First-principles data

CuAu-ordered InGaP2 (P-4m2) / GGA-PBE / cell volume V: 94.16 Å³ / number of atoms in the cell: 4
tetragonal Sr₂HfZrO₆ (P4/mcc) / GGA-PBE / cell volume V: 281.6 Å³ / number of formula units Z: 2
monoclinic Nb₃VMo₂Al₂ (C2) / r²SCAN / cell volume V (Z = 2): 256.5 Å³
rhombohedral Cs₂CdTe₂O₆ (R-3m) / GGA-PBEsol / cell volume V (hexagonal axes, 33 atoms): 656.8 Å³